Within r2SCAN+rVV10, Ti2Te3 (space group P-31c) is found to have a unit-cell volume (20 atoms) of 502.8 Å³.

Within r2SCAN, BaPd (space group P6$_{3}$/mmc) is found to have a unit-cell volume of 124.5 Å³, a number of formula units Z of 2 and a volume per atom of 31.12 Å³.

Within r2SCAN+D4, MgTe (space group R3m) is found to have a unit-cell volume (hexagonal axes) of 802.2 Å³ and a number of atoms in the cell of 24.

Ba2CaI6 (space group P21/c) was studied in r2SCAN+rVV10, where its unit-cell volume (18 atoms) equals 754.7 Å³.

Zr3PdSi3 (space group C2/m) was studied in PET-OMAD-S (machine-learned potential), where its unit-cell volume (28 atoms) equals 474.2 Å³ and its volume per atom equals 16.94 Å³.

TlIrSe$_{2}$ (space group R$\bar{3}$m) was studied in r2SCAN, where its unit-cell volume (hexagonal axes, Z = 3) equals 278.2 Å³.

alpha-Zr (space group P63/mmc) was studied in PBE (remark: doubtful), where its unit-cell volume (2 atoms) equals 46.53 Å³.

BaSrPb$_{2}$O$_{6}$ (space group P4/mmm) was studied in SevenNet-0 (machine-learned potential), where its unit-cell volume (10 atoms) equals 161.6 Å³.

Within LDA, B$_{6}$N$_{3}$AsP$_{2}$ (space group P31m) is found to have a unit-cell volume (Z = 1) of 106.0 Å³ and a volume per atom of 8.832 Å³.

Sc$_{2}$C$_{3}$N$_{6}$ (space group R$\bar{3}$c) was studied in SevenNet-l3i5 (machine-learned potential), where its unit-cell volume (hexagonal axes) equals 915.7 Å³, its number of formula units Z equals 6 and its volume per atom equals 13.87 Å³.

Within r2SCAN, L12 HfPt$_{3}$ (space group Pm$\bar{3}$m) is found to have a unit-cell volume (4 atoms) of 64.32 Å³.

NiPdAs (space group P4/nmm) was studied in r2SCAN, where its unit-cell volume equals 84.42 Å³ and its number of atoms in the cell equals 6.